compound & symmetry & functional & energy above the rivals' mixture by the RPA [meV per atom] \\
\hline
TeS$_{5}$ & C2, no. 5 & the RPA on the rivals' mixture (on r2SCAN's orbitals) & 51 \\